First-principles data

AcMn2O6 [P-31m] was studied in r2SCAN+U, where its unit cell volume (Z = 1) equals 114.4 Å³ and its volume per atom equals 12.71 Å³. tetragonal Au3Hg2 [I4/mmm] was studied in PET-OMAD-S (machine-learned potential), where its unit cell volume (10 atoms) equals 183.5 Å³. Within PBEsol, ScNbSi2 [Pmn21] is found to have a unit cell volume of 129.0 Å³ and a number of formula units Z of 2. rhombohedral Cd6HgS7 [R3m] was studied in PET-OMat-S (machine-learned potential), where its unit cell volume (hexagonal axes, 42 atoms) equals 1104 Å³. Na4WO5 [I4] was studied in PBE, where its unit cell volume (Z = 2) equals 265.2 Å³. hexagonal GaMg7 [P-6m2] was studied in PBEsol, where its unit cell volume equals 171.2 Å³ and its number of atoms in the cell equals 8. Within PET-OMAD-S (machine-learned potential), cubic CsN2V [Fd-3m] is found to have a unit cell volume (32 atoms) of 567.4 Å³. trigonal Pt2Se3Te [P3m1] was studied in r2SCAN+rVV10, where its unit cell volume equals 131.5 Å³ and its number of formula units Z equals 1. Within r2SCAN+D3, orthorhombic B2CsNbO6 [Pmn21] is found to have a unit cell volume of 291.6 Å³ and a number of atoms in the cell of 20. trigonal CHfSnZr [P-3m1] was studied in r2SCAN, where its unit cell volume (Z = 2) equals 141.5 Å³ and its volume per atom equals 17.69 Å³. orthorhombic Bi16Mg7O48Pb [Fmmm] was studied in r2SCANh, where its unit cell volume equals 3695 Å³ and its number of formula units Z equals 4. Within rVV10, C2H6Hg2O6S2 [C2/c] is found to have a unit cell volume (Z = 4) of 911.8 Å³. Within LDA, spinel Ga2O4Zn is found to have a unit cell volume (56 atoms) of 570.5 Å³. Within r2SCAN, trigonal BiBr6CsZn [P-31c] is found to have a unit cell volume of 718.9 Å³, a number of atoms in the cell of 18 and a volume per atom of 39.94 Å³. tetragonal Hf2Nb2Zn [I4/mmm] was studied in r2SCAN, where its unit cell volume (10 atoms) equals 187.7 Å³. Within PET-OMat-S (machine-learned potential), Ta3AlC2 [P63/mmc] is found to have a unit cell volume (Z = 2) of 161.2 Å³. tetragonal CdHgMgTe4Zn [I-4] was studied in PBE, where its unit cell volume equals 542.6 Å³ and its number of formula units Z equals 2. Within PBEsol, tetragonal O5TaV [I4mm] is found to have a unit cell volume of 237.3 Å³ and a number of atoms in the cell of 14. W2NiSi [P4/mmm] was studied in r2SCAN, where its unit cell volume (Z = 1) equals 54.80 Å³. Within revTPSS, trigonal Ag2LaSb2Sr [P-3m1] is found to have a unit cell volume (Z = 1) of 162.1 Å³ and a volume per atom of 27.01 Å³. orthorhombic LaNaO6Ti2 [Cmmm] was studied in r2SCAN, where its unit cell volume (20 atoms) equals 232.7 Å³. Within r2SCAN+rVV10, rhombohedral Se14Ta10Te5 [R3] is found to have a unit cell volume (hexagonal axes) of 4004 Å³ and a number of formula units Z of 6. orthorhombic Ag3AsSe4 [Pmn21] was studied in HSE06, where its unit cell volume (16 atoms) equals 421.6 Å³. Within r2SCAN, orthorhombic SnTi3 is found to have a unit cell volume (16 atoms) of 284.9 Å³.